Calculated properties

Hf2TiNbN4 in #160
functional: PBEsol
conventional cell volume (hexagonal axes, Z = 3): 256.0 Å³

Gd3O(CO3)3(OH) in #155
functional: HSE06
conventional cell volume (hexagonal axes): 1203 Å³
number of formula units Z: 6

BaSr5O6 in #189
functional: PBEsol
conventional cell volume (12 atoms): 205.0 Å³

La2Be2TiO7 in #113
functional: r2SCAN
conventional cell volume (24 atoms): 298.1 Å³
volume per atom: 12.42 Å³

NaInO2 in R-3m
functional: PBEsol
conventional cell volume (hexagonal axes, Z = 3): 149.5 Å³
volume per atom: 12.46 Å³

PbSiGe2 in R3m
functional: PET-MAD-S 1.6 (machine-learned potential)
conventional cell volume (hexagonal axes): 317.3 Å³
number of formula units Z: 3
volume per atom: 26.44 Å³

SZO in #63
functional: r2SCAN
conventional cell volume (40 atoms): 558.6 Å³
volume per atom: 13.97 Å³

Cu7PS6 in #198
functional: HSE06
conventional cell volume: 913.9 Å³
number of formula units Z: 4

Na3Cl2Br in C2/m
functional: PBEsol
conventional cell volume: 280.4 Å³
number of formula units Z: 2

Pb2TiSnO6 in #123
functional: MACE-MPA-0 (machine-learned potential)
conventional cell volume (Z = 1): 132.4 Å³
volume per atom: 13.24 Å³

LiNiO2 in I41/amd
functional: r²SCAN+U+rVV10
conventional cell volume: 264.0 Å³
number of atoms in the cell: 32
volume per atom: 8.250 Å³

VSnPtSe6 in #8
functional: HSE06+D3(BJ)
conventional cell volume (Z = 2): 375.7 Å³

GdCo2Al9 in P6/mmm
functional: PBE+U
conventional cell volume (12 atoms): 204.6 Å³

Ba2SrIn2As4 in C2/m
functional: r2SCAN
conventional cell volume: 547.6 Å³
number of formula units Z: 2

TaMoBC in #63
functional: r2SCAN
conventional cell volume (16 atoms): 171.5 Å³

ordered AuAl0.5Ga0.5O2 in #166
functional: PBEsol
conventional cell volume (hexagonal axes, 24 atoms): 276.2 Å³
volume per atom: 11.51 Å³

V2Sn in #139
functional: PET-OMAD-S (machine-learned potential)
conventional cell volume (Z = 2): 92.29 Å³

ScRu2Ge in #225
functional: r2SCAN
conventional cell volume: 234.2 Å³
number of formula units Z: 4

PaBeGe in #194
functional: PBEsol
conventional cell volume (6 atoms): 103.8 Å³
volume per atom: 17.30 Å³

RbLiCeO3 in #63
functional: r2SCAN
conventional cell volume (Z = 4): 392.6 Å³

KHgCrCl6 in #163
functional: r²SCAN+U+rVV10
conventional cell volume (18 atoms): 490.1 Å³
volume per atom: 27.23 Å³

Ga2GeS5 in Cm
functional: r2SCAN
conventional cell volume: 353.6 Å³
number of formula units Z: 2
volume per atom: 22.10 Å³

In4GaAlP6 in #8
functional: PBE
conventional cell volume: 586.7 Å³
number of atoms in the cell: 24

TlBa4InTa2O12 in #88
functional: r2SCAN
conventional cell volume (80 atoms): 1173 Å³

BaPtNiAl5 in #44
functional: PET-OMat-S (machine-learned potential)
conventional cell volume (Z = 2): 312.5 Å³
volume per atom: 19.53 Å³

PbS in R3m
functional: AM05
conventional cell volume (hexagonal axes, Z = 9): 563.8 Å³
volume per atom: 31.32 Å³

Rh3WO8 in #3
functional: PBEsol
conventional cell volume (Z = 1): 124.7 Å³
volume per atom: 10.39 Å³

Ti3Zn2 in I4/mmm
functional: r2SCAN
conventional cell volume (10 atoms): 157.7 Å³

CsLaZnTe3 in Cmcm
functional: PBEsol
conventional cell volume: 902.6 Å³
number of formula units Z: 4
volume per atom: 37.61 Å³

TaTiMoP3 in #156
functional: r2SCAN
conventional cell volume (Z = 1): 91.06 Å³

Zn4SnSiO8 in #82
functional: PBEsol
conventional cell volume: 345.4 Å³
number of formula units Z: 2

NaAu3O4 in #223
functional: r²SCANh
conventional cell volume (16 atoms): 206.2 Å³